When MgZn3O4 (Pm) is calculated with MACE-MPA-0+D3(BJ) (machine-learned potential), the cell volume V is 193.3 Å³ and the number of formula units Z is 2.
When RhTaMoO7 (P-1) is calculated with r²SCAN+rVV10, the cell volume is 223.8 Å³ and the number of formula units Z is 2.
When AuIn (P4/mmm) is calculated with PET-OMAD-S (machine-learned potential), the unit cell volume (2 atoms) is 39.87 Å³.
When Ba3SrTaNbO9 (P3m1) is calculated with MACE-MPA-0 (machine-learned potential), the conventional cell volume is 243.7 Å³, the number of formula units Z is 1 and the volume per atom is 16.25 Å³.
We ran r²SCAN on ThTiGe3 (P63/mmc) and found that its unit cell volume is 197.9 Å³ and its number of formula units Z is 2.
When Rb2YBiS4 (P2/m) is calculated with r²SCAN+rVV10, the cell volume (Z = 1) is 221.4 Å³ and the volume per atom is 27.67 Å³.
When wurtzite ZnTe (P63mc) is calculated with r²SCAN, the cell volume V is 113.3 Å³ and the number of formula units Z is 2.
When Hf3VO8 (Pmmm) is calculated with PET-OMat-S (machine-learned potential), the cell volume (12 atoms) is 125.9 Å³.
When cubic K3Sb (Fm-3m) is calculated with MACE-MPA-0 (machine-learned potential), the unit cell volume (16 atoms) is 599.4 Å³ and the volume per atom is 37.46 Å³.
When Ti2Fe4PbC (R-3m) is calculated with PET-OMat-S (machine-learned potential), the unit-cell volume (hexagonal axes) is 311.3 Å³, the number of atoms in the cell is 24 and the volume per atom is 12.97 Å³.
When zinc-blende beryllium oxide is calculated with r²SCAN+rVV10, the unit cell volume (8 atoms) is 54.48 Å³ and the volume per atom is 6.810 Å³.
When tetragonal bismuth chloride oxide is calculated with MS2, the volume of the conventional unit cell (6 atoms) is 113.9 Å³.